RPBE run on trigonal AgCu2Al (P-3m1, trigonal) finished: unit-cell volume = 59.96 Å³, number of formula units Z = 1
DFT (r2SCAN) run on orthorhombic Sc2AsSe (Pmmn, orthorhombic) finished: unit-cell volume = 163.9 Å³, number of atoms in the cell = 8
DFT (r2SCAN) run on monoclinic Ba4Sn2Sb5 (P2/m, monoclinic) finished: unit-cell volume (Z = 1) = 398.8 Å³, volume per atom = 36.26 Å³
r2SCAN+U run on orthorhombic MnGeO4 (Cmmm, orthorhombic) finished: unit-cell volume = 111.6 Å³, number of formula units Z = 2, volume per atom = 9.300 Å³
DFT (r2SCAN) run on hexagonal CsGdPt6B2 (P6/mmm, hexagonal) finished: unit-cell volume = 221.2 Å³, number of formula units Z = 1
PET-OMat-S (machine-learned potential) run on monoclinic Au2InBi2 (P21/m, monoclinic) finished: unit-cell volume (10 atoms) = 268.7 Å³
hybrid DFT (HSE06) run on CaLaCu2Pb2 (P-3m1) finished: unit-cell volume (6 atoms) = 149.1 Å³
DFT (r2SCAN) run on tetragonal GdAu6Si2 (P4/mmm, tetragonal) finished: unit-cell volume (Z = 1) = 163.0 Å³